Computed values

[PET-OMAD-S (machine-learned potential)] trigonal ordered Ge₀.₂₅Si₀.₇₅ [P3m1, no. 156]: compression modulus = 82 GPa
[HSE06] cubic antiperovskite Ba₃SbN: computed band gap = 0.49 eV
[r2SCAN] monoclinic CsSbSe₂ [Cm, no. 8]: formation energy from the elements = -0.77 eV per atom
[PBE0] trigonal Ga₃NP₂ [P3m1, no. 156] (remark: doubtful: the run may have ended in a false, metastable or unconverged electronic or spin state): computed band gap = 0.61 eV
[PBEsol] beta′-TiNi₂Al: lowest Γ-point phonon frequency excluding acoustic modes (imaginary reported as negative) = 116.2 cm-1
[r2SCAN] FeSi-type OsSi: εs = 33.0
[r2SCAN, of the electrons alone] orthorhombic KGe₂N₃ [Cmc2₁, no. 36]: refractive index (RI) = 2.211, birefringence = 0.113
[LDA] trigonal ordered AlAs₀.₅Sb₀.₅ [P3m1, no. 156]: computed band gap = 0.36 eV